First-principles data

monazite lanthanum chromate(V), at T = 300 K by r2SCAN+U => isochoric heat capacity per unit volume 2.31 MJ/(m³ K)
Sr2RuH6 [Fm-3m], at 300 K by r²SCAN => isochoric heat capacity per unit volume 1.69 MJ/(m³ K), heat-capacity-weighted anharmonic phonon linewidth as a percentage of frequency 1.5
trigonal CaMg2(PO4)2 [P-3, trigonal], at T = 600 K by r²SCAN => isochoric heat capacity per unit volume 2.68 MJ/(m³ K)
monoclinic lutetium orthoniobate (LuNbO4) [C2/m, monoclinic], at T = 600 K by r²SCAN => isochoric heat capacity per unit volume 2.59 MJ/(m³ K)
monoclinic barium calcium carbonate (BaCa(CO3)2) [P21/m, monoclinic], at T = 300 K by r²SCAN => isochoric heat capacity per unit volume 2.02 MJ/(m³ K)
alpha-aluminum orthophosphate, at T = 600 K by r²SCAN => isochoric heat capacity per unit volume 2.67 MJ/(m³ K)
orthorhombic MgUB2O7 [Pbcm, orthorhombic], at T = 300 K by r²SCAN => isochoric heat capacity per unit volume 2.08 MJ/(m³ K)
monoclinic RbWO(P2O7) [P21/c, monoclinic], at T = 300 K by r2SCAN+U => isochoric heat capacity per unit volume 1.86 MJ/(m³ K)